Calculated properties

With PBEsol, we obtain for Ru3CoAl4 (I4/mmm, no. 139) (+1% equibiaxial strain in (110)) a volume per atom of 13 Å3/atom. Calculations on Ni5GeAl (P4/mmm, no. 123) with BLYP yield a volume per atom of 13 Å3/atom. Calculations on Cd2Hg2ZnSe5 (I-4m2) with PET-MAD-S 1.6 (machine-learned potential) yield a volume per atom of 28 Å3/atom. Calculations on Ti4N3 (Cmmm) with MACE-MPA-0 (machine-learned potential) yield a volume per atom of 11 Å3/atom. With HSE06, we obtain for LaAu4Pd (F-43m) a volume per atom of 20 Å3/atom. Calculations on Ti5Hg3B4CN (P3m1, no. 156) with r²SCAN yield a volume per atom of 12 Å3/atom. Calculations on NbNi2Pd3 (Cmmm) with r²SCAN yield a volume per atom of 14 Å3/atom. Calculations on FeRh2Pt6 (P42/mnm, no. 136) with r²SCAN yield a volume per atom of 15 Å3/atom.